Simulation summary

tetragonal CaCuSF (P4/nmm), hole carriers by r2SCAN+SOC -> Seebeck coefficient (1e+18 cm⁻³ doping, 600 K) 735 μV/K, Seebeck coefficient (1e+19 cm⁻³ doping, 600 K) 536 μV/K, Seebeck coefficient (1e+20 cm⁻³ doping, 600 K) 338 μV/K, Seebeck coefficient (1e+21 cm⁻³ doping, 600 K) 143 μV/K